{"formula": "Dy₃WO₉B", "sg": "P6₃", "xc": "r2SCAN", "remark": "signs depend on the cell's orientation", "electro-optic coefficient r33 [pm/V]": 1.69, "electro-optic coefficient r13 [pm/V]": 0.21, "electro-optic coefficient r41 [pm/V]": -0.13, "electro-optic coefficient r51 [pm/V]": -0.09}
{"formula": "Hg₂NaO₂I", "sg": "P6₂22", "xc": "r2SCAN", "remark": "signs depend on the cell's orientation", "electro-optic coefficient r41 [pm/V]": -0.02}
{"formula": "AlGaMgTe₂Se₂", "sg": "P1", "xc": "r2SCAN and r2SCAN+rVV10", "remark": "signs depend on the cell's orientation", "electro-optic coefficient r41 [pm/V]": -4.00, "electro-optic coefficient r52 [pm/V]": -3.87, "electro-optic coefficient r63 [pm/V]": -3.42, "electro-optic coefficient r43 [pm/V]": -1.72, "electro-optic coefficient r22 [pm/V]": -1.48, "electro-optic coefficient r32 [pm/V]": -1.27}
{"formula": "Al₅O₉B", "sg": "Cmc2₁", "xc": "r2SCAN", "remark": "signs depend on the cell's orientation", "electro-optic coefficient r23 [pm/V]": -0.46, "electro-optic coefficient r13 [pm/V]": 0.31, "electro-optic coefficient r51 [pm/V]": 0.30, "electro-optic coefficient r42 [pm/V]": -0.18, "electro-optic coefficient r33 [pm/V]": 0.03}
{"formula": "β-sodium gallate", "xc": "r2SCAN", "remark": "signs depend on the cell's orientation", "electro-optic coefficient r33 [pm/V]": 0.86, "electro-optic coefficient r23 [pm/V]": -0.31, "electro-optic coefficient r42 [pm/V]": -0.29, "electro-optic coefficient r51 [pm/V]": -0.20, "electro-optic coefficient r13 [pm/V]": -0.06}
{"formula": "ordered Mg₀.₅Cd₀.₅SnP₂", "sg": "I4̄", "xc": "r2SCAN and r2SCAN+rVV10", "remark": "signs depend on the cell's orientation", "electro-optic coefficient r63 [pm/V]": -3.25, "electro-optic coefficient r41 [pm/V]": -3.19, "electro-optic coefficient r13 [pm/V]": -0.06, "electro-optic coefficient r51 [pm/V]": -0.04}
{"formula": "Mg₂SmH₇", "sg": "P4₁2₁2", "xc": "r2SCAN", "remark": "signs depend on the cell's orientation", "electro-optic coefficient r41 [pm/V]": 0.69}
{"formula": "Cu₂BiLaO₂S₂", "sg": "P4mm", "xc": "r2SCAN", "remark": "signs depend on the cell's orientation", "electro-optic coefficient r51 [pm/V]": -20.1, "electro-optic coefficient r13 [pm/V]": -6.91, "electro-optic coefficient r33 [pm/V]": 1.28}
{"formula": "Ag₃GeF₇", "sg": "Cm", "xc": "r2SCAN", "remark": "signs depend on the cell's orientation", "electro-optic coefficient r11 [pm/V]": 0.67, "electro-optic coefficient r62 [pm/V]": -0.26, "electro-optic coefficient r42 [pm/V]": 0.15, "electro-optic coefficient r21 [pm/V]": 0.11}
{"formula": "ordered CdSe₀.₅S₀.₅", "sg": "P4̄m2", "xc": "r2SCAN and r2SCAN+rVV10", "remark": "signs depend on the cell's orientation", "electro-optic coefficient r51 [pm/V]": -3.45, "electro-optic coefficient r13 [pm/V]": -3.43}
{"formula": "BiGaO3", "sg": "Cm", "xc": "r2SCAN", "remark": "signs depend on the cell's orientation", "electro-optic coefficient r62 [pm/V]": 17.3, "electro-optic coefficient r11 [pm/V]": 13.6, "electro-optic coefficient r42 [pm/V]": -13.5, "electro-optic coefficient r21 [pm/V]": 12.1, "electro-optic coefficient r33 [pm/V]": -2.13, "electro-optic coefficient r31 [pm/V]": 2.05}